Computed values

r2SCAN+U gives MnSO$_{4}$Cl [C2/c] a largest spin magnetic moment in an atom-centered sphere of 3.42 Bohr magnetons and an energy difference E$_{non}$-AM − E$_{AM}$ between the most stable non-altermagnetic and altermagnetic orders of -8.4 meV per magnetic atom. r²SCAN predicts that Sc2Cr4Zn3C3 [C2/c] has a largest spin magnetic moment in an atom-centered sphere of 1.43 Bohr magnetons and an energy difference E$_{non}$-AM − E$_{AM}$ between the most stable non-altermagnetic and altermagnetic orders of -10 meV per magnetic atom.